Computed values

Within r2SCAN meta-GGA, RhNiPt₂Al₄ in Imm2 is found to have a unit-cell volume of 431.5 Å³ and a number of formula units Z of 4. TiNiSi₂ in P4/nmm was studied in r2SCAN meta-GGA, where its unit-cell volume (8 atoms) equals 105.8 Å³. Within r2SCAN+U, NaCrAs₂O₇ in C2 is found to have a unit-cell volume (Z = 2) of 263.8 Å³ and a volume per atom of 11.99 Å³. SiPt in Pmma was studied in DFT (PBE), where its unit-cell volume equals 59.52 Å³ and its number of atoms in the cell equals 4. Within OFR2, CrFe₃Te₄ in P-43m (remark: doubtful) is found to have a unit-cell volume of 197.8 Å³ and a number of atoms in the cell of 8. Ti₄NiCu₃ in P4mm was studied in HSE06 hybrid DFT, where its unit-cell volume (8 atoms) equals 112.0 Å³ and its volume per atom equals 14.01 Å³. Within r2SCAN meta-GGA, In₄AsSb₃ in R3m is found to have a unit-cell volume (hexagonal axes) of 804.5 Å³, a number of formula units Z of 3 and a volume per atom of 33.52 Å³. Within DFT (PBEsol), ErNi₄Au in F-43m is found to have a unit-cell volume of 321.0 Å³, a number of atoms in the cell of 24 and a volume per atom of 13.37 Å³. Hf3NiAl3Si2 in P-62m was studied in r2SCAN meta-GGA, where its unit-cell volume (9 atoms) equals 143.5 Å³. Ti8C5 in R-3m was studied in SevenNet-l3i5 (machine-learned potential), where its unit-cell volume (hexagonal axes, 39 atoms) equals 486.2 Å³ and its volume per atom equals 12.47 Å³. Within DFT-LDA, alpha-silver gallium oxide is found to have a unit-cell volume (hexagonal axes, 12 atoms) of 140.0 Å³. PtSi3P2 in P1 was studied in r2SCAN meta-GGA, where its unit-cell volume equals 206.0 Å³ and its number of formula units Z equals 2.